Calculated properties

At the r2SCAN+rVV10 level, Mn6GePo4 [I4/mmm] shows a B0 of 24 GPa.
At the DFT (r2SCAN) level, HoCoSi2 [Cmcm] shows a B0 of 137 GPa.
At the DFT (r2SCAN) level, hexagonal intermetallic Zr2Ti3Al [P-62c] shows a B0 of 105 GPa.
At the DFT (r2SCAN) level, orthorhombic intermetallic Zr5Sn [Cmmm] shows a B0 of 98 GPa.
At the DFT (r2SCAN) level, monoclinic SnGaLaSrO6 [P2_1] shows a B0 of 171 GPa.
According to r2SCAN+rVV10, Y2Te3 [R-3] has a B0 of 35 GPa.
According to DFT (r2SCAN), tetragonal BaSrAg2O4 (barium strontium silver oxide) [P4/mmm] has a B0 of 101 GPa.
At the DFT (r2SCAN) level, hexagonal intermetallic TmRe2 [P6_3/mmc] shows a B0 of 224 GPa.